Calculated properties

We ran r²SCAN+U on Li2CeMoO4 in I-4m2 and found that its Mo-site Vzz is -7.27 ×10²¹ V/m², its Mo quadrupolar asymmetry parameter ηQ is 0.00, its size of the Mo NMR quadrupolar coupling CQ is 3.87 MHz and its highest pure quadrupole resonance frequency of molybdenum is 1.16 MHz.